Calculated properties

With r²SCAN, we obtain for KC₂N₃ in C2 a calculated smallest direct gap of 4.91 eV.

With r²SCAN, we obtain for Mg₂CuCd₂P₃ in Imm2 a magnetization M of 0.00 μB/atom.

Calculations on Ta3Ni5P4 in Pm with r²SCAN yield a current spin polarization (I_maj − I_min)/(I_maj + I_min) of 0.0 %, a ħω_p (minimum over directions) of 2.23 eV, a largest principal value of the plasma frequency tensor of 2.56 eV, a resistivity–mean free path product of 20.1 10⁻¹⁶ Ω m², a best-axis ρλ product of 17.3 10⁻¹⁶ Ω m² and a highest ρλ among the transport axes of 22.7 10⁻¹⁶ Ω m².

With r²SCAN, we obtain for ordered Mg₀.₅Zn₀.₅ in Fd3̄m a density of 4.33 g/cm^3, an atomization energy per atom of 1.55 eV per atom and a total DOS at the Fermi energy of 0.307 per eV per atom.

Calculations on Ca₂Pd in I4/mmm (wavelength: 633, thickness: 10) with GGA-PBEsol yield a colour coordinate b* of 15, a CIELAB chroma of 15, a total solar absorptance of a smooth, flat surface of 31 %, a visible light transmittance of a 10 nm thick film of 57 % and a hyperbolic window width ΔE of 0.00 eV.

With HSE06, we obtain for Mn₂ThSe₄ in I422 a calculated band gap of 1.54 eV.

Calculations on xenotime YPO₄ in I4₁/amd with GGA-PBEsol yield a C33 of 364.2 GPa, a C44 of 74.14 GPa, a Hill-averaged Poisson ratio of 0.310, a speed of sound (longitudinal, polycrystalline) of 7.351 km s⁻¹, a transverse sound velocity vt of the polycrystalline aggregate of 3.860 km s⁻¹ and a Debye temperature ΘD from the average sound velocity of 563.6 K.

Calculations on PtCrO₂ in R3̄m (on the lattice of PtCoO2) with GGA-PBEsol yield a magnetization M of 0.73 μB/atom.

Calculations on calcite-type GaBO₃ with r²SCAN yield a magnetization M of 0.00 μB/atom.

Calculations on VMoC in P3m1 with PET-OMat-S (machine-learned potential) yield a softest optical mode frequency at q = 0 (negative if unstable) of 199.2 cm-1.

When CdTe (F-43m) is measured, the shear modulus is 13.9 GPa (polycrystal), the Young's modulus is 36.5 GPa (polycrystal, 298 K, hot-pressed), the C11 is 53.51 GPa (zincblende, 298 K), the C12 is 36.5 GPa (zinc blende), the C44 is 19.94 GPa (zincblende, 298 K) and the Poisson's ratio is 0.41 (zincblende). Calculations on zinc-blende CdTe with GGA-PBEsol yield a GH of 14.10 GPa, an E_VRH of 38.00 GPa, a C11 of 53.06 GPa, a C12 of 35.91 GPa, a C44 of 19.67 GPa and a Hill-averaged Poisson ratio of 0.348.

With r2SCAN+rVV10, we obtain for ordered AuBr₀.₅Cl₀.₅ in Pmma a density of 8.10 g/cm^3, a decomposition energy (negative if stable) of 20 meV/atom and an atomization energy per atom of 2.80 eV per atom.